DFT results

Calculations on Ba$_3$WN$_4$ (space group Pmn2$_1$, #31) with r2SCAN meta-GGA yield a field gradient Vzz (W) of 15.6 ×10²¹ V/m² and a field gradient's asymmetry (W) of 0.36.

With r2SCAN meta-GGA, we obtain for AgAu$_7$Ga$_2$Sn$_2$ (space group I4/mmm, #139) a field gradient Vzz (Sn) of -0.64 ×10²¹ V/m² and a field gradient's asymmetry (Sn) of 0.49.

With r2SCAN meta-GGA, we obtain for CaNiCuAl (space group R3m, #160) a field gradient Vzz (Al) of 4.55 ×10²¹ V/m², a field gradient's asymmetry (Al) of 0.00, a quadrupole coupling size (Al) of 16.1 MHz and a highest NQR line (Al) of 4.84 MHz.

Calculations on Mg4Rh3Zn (space group I4/mmm) with r2SCAN meta-GGA yield a field gradient Vzz (Mg) of -0.50 ×10²¹ V/m², a field gradient's asymmetry (Mg) of 0.20, a quadrupole coupling size (Mg) of 2.41 MHz, a highest NQR line (Mg) of 0.717 MHz, a field gradient Vzz (Zn) of -2.41 ×10²¹ V/m² and a field gradient's asymmetry (Zn) of 0.00.

Calculations on AlSO2Cl3 (space group P-1, #2) with r²SCAN+rVV10 yield a field gradient Vzz (Al) of 2.00 ×10²¹ V/m², a field gradient's asymmetry (Al) of 0.91, a quadrupole coupling size (Al) of 7.09 MHz, a highest NQR line (Al) of 1.90 MHz, a field gradient Vzz (S) of -21.0 ×10²¹ V/m² and a field gradient's asymmetry (S) of 0.03.

Calculations on AgMnP$_2$Se$_6$ (space group C2, #5) with r²SCAN+rVV10 yield a field gradient Vzz (P) of -0.36 ×10²¹ V/m² and a field gradient's asymmetry (P) of 0.39.

With r²SCAN+rVV10, we obtain for Tl$_3$BiPu$_2$Te$_6$ (space group C2/m, #12) a field gradient Vzz (Bi) of -11.4 ×10²¹ V/m², a field gradient's asymmetry (Bi) of 0.30, a quadrupole coupling size (Bi) of 117 MHz and a highest NQR line (Bi) of 19.3 MHz.

With r2SCAN meta-GGA, we obtain for BaAl$_2$Sn$_2$ (space group P4/nmm, #129) a field gradient Vzz (Ba) of -1.02 ×10²¹ V/m², a field gradient's asymmetry (Ba) of 0.00, a quadrupole coupling size (Ba) of 5.83 MHz and a highest NQR line (Ba) of 2.92 MHz.

With r2SCAN meta-GGA, we obtain for lanthanum magnesium hexaaluminate (space group P6$_3$mc, #186) a field gradient Vzz (La) of -11.2 ×10²¹ V/m², a field gradient's asymmetry (La) of 0.00, a quadrupole coupling size (La) of 55.6 MHz, a highest NQR line (La) of 11.9 MHz, a field gradient Vzz (Mg) of 0.42 ×10²¹ V/m² and a field gradient's asymmetry (Mg) of 0.00.

With r2SCAN meta-GGA, we obtain for antiperovskite Fe$_3$RhN (space group Pm$\bar{3}$m, #221) a field gradient Vzz (Fe) of -4.64 ×10²¹ V/m², a field gradient's asymmetry (Fe) of 0.00, a field gradient Vzz (Rh) of 0.00 ×10²¹ V/m² and a field gradient Vzz (N) of 0.00 ×10²¹ V/m².

With r²SCAN+U, we obtain for SrCuTeO$_5$ (space group C2/c, #15) a field gradient Vzz (Sr) of 11.7 ×10²¹ V/m², a field gradient's asymmetry (Sr) of 0.06, a quadrupole coupling size (Sr) of 86.0 MHz, a highest NQR line (Sr) of 14.3 MHz, a field gradient Vzz (Cu) of -20.5 ×10²¹ V/m² and a field gradient's asymmetry (Cu) of 0.09.

Calculations on C$_{24}$H$_{24}$MnN$_2$O$_8$ (space group P$\bar{1}$, #2) with r²SCAN+rVV10 yield a field gradient Vzz (N) of -7.61 ×10²¹ V/m², a field gradient's asymmetry (N) of 0.20, a quadrupole coupling size (N) of 3.76 MHz, a highest NQR line (N) of 3.01 MHz, a field gradient Vzz (Mn) of 2.22 ×10²¹ V/m² and a field gradient's asymmetry (Mn) of 0.85.

With r2SCAN meta-GGA, we obtain for Sc3PtC4 (space group Immm) a field gradient Vzz (C) of -1.60 ×10²¹ V/m².

Calculations on Mg$_2$InBi$_2$ (space group P2$_1$/m, #11) with r²SCAN+rVV10 yield a field gradient Vzz (In) of -7.35 ×10²¹ V/m², a field gradient's asymmetry (In) of 0.65, a quadrupole coupling size (In) of 137 MHz and a highest NQR line (In) of 22.1 MHz.

Calculations on RbNa$_2$LaBr$_6$ (space group R3, #146) with r²SCAN+rVV10 yield a field gradient Vzz (Rb) of 2.41 ×10²¹ V/m², a field gradient's asymmetry (Rb) of 0.00, a quadrupole coupling size (Rb) of 7.78 MHz, a highest NQR line (Rb) of 3.89 MHz, a field gradient Vzz (La) of 0.76 ×10²¹ V/m² and a field gradient's asymmetry (La) of 0.00.

Calculations on Na$_2$LiInBr$_4$ (space group Cmcm, #63) with r²SCAN+rVV10 yield a field gradient Vzz (Na) of 0.24 ×10²¹ V/m², a field gradient's asymmetry (Na) of 0.25, a quadrupole coupling size (Na) of 0.597 MHz, a highest NQR line (Na) of 0.301 MHz, a field gradient Vzz (Li) of -0.008 ×10²¹ V/m² and a field gradient's asymmetry (Li) of 0.55.

Calculations on AgGe$_2$AsS$_6$ (space group C2/c, #15) with r2SCAN meta-GGA yield a field gradient Vzz (As) of -12.5 ×10²¹ V/m², a field gradient's asymmetry (As) of 0.25, a quadrupole coupling size (As) of 94.1 MHz and a highest NQR line (As) of 47.6 MHz.

Calculations on AgScTe$_2$ (space group P$\bar{4}$m2, #115) with r²SCAN+rVV10 yield a field gradient Vzz (Ag) of 1.79 ×10²¹ V/m², a field gradient's asymmetry (Ag) of 0.00, a field gradient Vzz (Sc) of 1.36 ×10²¹ V/m², a field gradient's asymmetry (Sc) of 0.00, a quadrupole coupling size (Sc) of 7.24 MHz and a highest NQR line (Sc) of 1.55 MHz.

Calculations on KTl$_2$In$_3$Cl$_6$ (space group C2/m, #12) with r²SCAN+rVV10 yield a field gradient Vzz (K) of 0.62 ×10²¹ V/m², a field gradient's asymmetry (K) of 0.29, a quadrupole coupling size (K) of 0.900 MHz, a highest NQR line (K) of 0.457 MHz, a field gradient Vzz (Tl) of -1.97 ×10²¹ V/m² and a field gradient's asymmetry (Tl) of 0.04.

With r2SCAN meta-GGA, we obtain for Y$_4$PdPS$_2$ (space group P2/m, #10) a field gradient Vzz (P) of 0.73 ×10²¹ V/m² and a field gradient's asymmetry (P) of 0.50.

With r2SCAN meta-GGA, we obtain for Cu$_5$GaP (space group P4/mmm, #123) a field gradient Vzz (Ga) of -4.52 ×10²¹ V/m², a field gradient's asymmetry (Ga) of 0.00, a quadrupole coupling size (Ga) of 18.7 MHz, a highest NQR line (Ga) of 9.34 MHz, a field gradient Vzz (P) of 6.03 ×10²¹ V/m² and a field gradient's asymmetry (P) of 0.00.

With r2SCAN meta-GGA, we obtain for MgGaBO4 (space group Cmcm) a field gradient Vzz (Mg) of 0.86 ×10²¹ V/m², a field gradient's asymmetry (Mg) of 0.33, a quadrupole coupling size (Mg) of 4.14 MHz, a highest NQR line (Mg) of 1.22 MHz, a field gradient Vzz (Ga) of -8.22 ×10²¹ V/m² and a field gradient's asymmetry (Ga) of 0.98.

Calculations on Hf$_2$ZrAuN (space group P4/mmm, #123) with r2SCAN meta-GGA yield a field gradient Vzz (Zr) of -13.4 ×10²¹ V/m² and a field gradient's asymmetry (Zr) of 0.00.

With r2SCAN meta-GGA, we obtain for YScNi$_2$Al (space group Imm2, #44) a field gradient Vzz (Ni) of 4.95 ×10²¹ V/m², a field gradient's asymmetry (Ni) of 0.04, a quadrupole coupling size (Ni) of 19.4 MHz, a highest NQR line (Ni) of 9.70 MHz, a field gradient Vzz (Al) of 2.36 ×10²¹ V/m² and a field gradient's asymmetry (Al) of 0.58.

Calculations on Y3O3S (space group R-3) with r2SCAN meta-GGA yield a field gradient Vzz (Y) of 3.28 ×10²¹ V/m², a field gradient's asymmetry (Y) of 0.49, a field gradient Vzz (O) of -1.34 ×10²¹ V/m², a field gradient's asymmetry (O) of 0.49, a quadrupole coupling size (O) of 0.828 MHz and a highest NQR line (O) of 0.238 MHz.

With r2SCAN meta-GGA, we obtain for Ca$_2$MgP$_2$ (space group Cmc2$_1$, #36) a field gradient Vzz (Mg) of 0.96 ×10²¹ V/m², a field gradient's asymmetry (Mg) of 0.79, a quadrupole coupling size (Mg) of 4.60 MHz and a highest NQR line (Mg) of 1.26 MHz.

Calculations on thallium(I) iodate (space group R3m, #160) with r2SCAN meta-GGA yield a field gradient Vzz (O) of 13.8 ×10²¹ V/m², a field gradient's asymmetry (O) of 0.04, a quadrupole coupling size (O) of 8.52 MHz and a highest NQR line (O) of 2.56 MHz.

Calculations on LaHf$_2$Ni$_9$ (space group R$\bar{3}$m, #166) with r2SCAN meta-GGA yield a field gradient Vzz (La) of 3.61 ×10²¹ V/m², a field gradient's asymmetry (La) of 0.00, a quadrupole coupling size (La) of 18.0 MHz, a highest NQR line (La) of 3.85 MHz, a field gradient Vzz (Hf) of 7.61 ×10²¹ V/m² and a field gradient's asymmetry (Hf) of 0.00.

Calculations on SrAc$_2$S$_4$ (space group I$\bar{4}$2d, #122) with r²SCAN+rVV10 yield a field gradient Vzz (Sr) of 2.64 ×10²¹ V/m², a field gradient's asymmetry (Sr) of 0.00, a quadrupole coupling size (Sr) of 19.5 MHz, a highest NQR line (Sr) of 3.25 MHz, a field gradient Vzz (Ac) of 12.3 ×10²¹ V/m² and a field gradient's asymmetry (Ac) of 0.34.

Calculations on SrAu$_4$Al (space group Cmcm, #63) with r2SCAN meta-GGA yield a field gradient Vzz (Sr) of -2.69 ×10²¹ V/m², a field gradient's asymmetry (Sr) of 0.61, a quadrupole coupling size (Sr) of 19.8 MHz, a highest NQR line (Sr) of 3.20 MHz, a field gradient Vzz (Al) of 1.97 ×10²¹ V/m² and a field gradient's asymmetry (Al) of 0.92.

With r²SCAN+rVV10, we obtain for KTlSn$_2$Cl$_6$ (space group C2/c, #15) a field gradient Vzz (Sn) of -9.81 ×10²¹ V/m² and a field gradient's asymmetry (Sn) of 0.66.

With r²SCAN+U+rVV10, we obtain for Tl$_4$VCl$_7$ (space group C2/m, #12) a field gradient Vzz (V) of -5.23 ×10²¹ V/m², a field gradient's asymmetry (V) of 0.16, a quadrupole coupling size (V) of 6.57 MHz and a highest NQR line (V) of 1.41 MHz.